BaAsH in R3m
functional: PBEsol
mean atomic volume: 25.1 Å³/atom

MgFe22B6 in Fm-3m
functional: r2SCAN
mean atomic volume: 10.6 Å³/atom

ZnGePAs in Cc
functional: PET-MAD-S 1.6 (machine-learned potential)
mean atomic volume: 21.2 Å³/atom

La2CuPtO6 in C2/m
functional: r²SCAN+U
mean atomic volume: 12.6 Å³/atom